Computed values

At the r2SCAN level, Ag2Au6In (space group C2/m) shows a 450 nm reflectance of 51 %, a 550 nm reflectance of 74 %, a 633 nm reflectance of 86 % and a 650 nm reflectance of 88 %.
According to r2SCAN, Th₃AlC₃ (space group P4/mmm) has a 450 nm reflectance of 41 %, a 550 nm reflectance of 43 %, a 633 nm reflectance of 45 % and a 650 nm reflectance of 46 %.